## AlN (space group No. 187)
LDA results
unit cell volume (Z = 1): 17.33 Å³
volume per atom: 8.666 Å³

## zinc-blende GaP (space group F-43m)
LDA results
unit cell volume (Z = 4): 156.7 Å³
volume per atom: 19.59 Å³

## Mn₃IrPd₂ (space group No. 10)
PBE results
unit cell volume: 85.38 Å³
number of atoms in the cell: 6

## tetragonal LiYO₂
HSE06 results
unit cell volume: 203.8 Å³
number of atoms in the cell: 16

## VMn₂Sn (space group No. 123)
TM results
remark: doubtful
unit cell volume (4 atoms): 56.60 Å³
volume per atom: 14.15 Å³

## ZrNbRuC (space group No. 186)
HSEsol+SOC results
unit cell volume: 112.9 Å³
number of atoms in the cell: 8
volume per atom: 14.12 Å³

## MgCrSi4O10 (space group P4/ncc)
HSE06 results
unit cell volume: 774.4 Å³
number of atoms in the cell: 64
volume per atom: 12.10 Å³

## LiLa₂Cr₃O₆(CO₃)₂ (space group No. 2)
r²SCAN results
unit cell volume: 225.8 Å³
number of formula units Z: 1

## PbCO3 (space group Pmmn)
r²SCAN results
unit cell volume: 124.1 Å³
number of formula units Z: 2
volume per atom: 12.41 Å³

## LiMgHf₂Ir₂AlSn (space group No. 160)
r2SCANh results
unit cell volume (hexagonal axes, Z = 3): 391.7 Å³

## SbAlPAs (space group No. 31)
PBEsol results
unit cell volume (Z = 2): 196.2 Å³
volume per atom: 24.52 Å³

## BaLa₂IrO₆(O₂) (space group No. 10)
r²SCAN results
unit cell volume (12 atoms): 164.2 Å³
volume per atom: 13.68 Å³

## Fe₁₄AlGe (space group No. 65)
r²SCAN results
unit cell volume (Z = 2): 382.1 Å³

## ferroelectric LiNbO₃ (space group No. 161)
SevenNet-0+D3(BJ) (machine-learned potential) results
unit cell volume (hexagonal axes, Z = 6): 322.8 Å³

## Ba3Pb2O7 (space group P42/mnm)
r²SCAN results
unit cell volume (48 atoms): 813.6 Å³

## BeZnSnPbAs₄ (space group No. 82)
BEEF-vdW results
unit cell volume: 409.7 Å³
number of atoms in the cell: 16

## TiNb5N6 (space group Cmmm)
SCAN results
unit cell volume: 258.2 Å³
number of formula units Z: 2

## Mn₂IrB₂ (space group No. 65)
PET-OMat-S (machine-learned potential) results
unit cell volume: 96.95 Å³
number of formula units Z: 2

## CoAuO₂ (space group No. 166)
r²SCAN results
unit cell volume (hexagonal axes, Z = 3): 131.4 Å³

## cubic Laves phase HfZn₂
HSE06 results
unit cell volume: 399.4 Å³
number of atoms in the cell: 24

## Cd₂ZnS₃ (space group No. 36)
r²SCAN results
unit cell volume (Z = 4): 559.4 Å³

## Ag₂CdGeTe₂Se₂ (space group No. 5)
PBE0 results
unit cell volume (16 atoms): 469.5 Å³

## cubic ZrAl₃
revTPSS results
unit cell volume: 67.75 Å³
number of atoms in the cell: 4

## Li₇Al (space group No. 2)
PBEsol results
unit cell volume (8 atoms): 144.1 Å³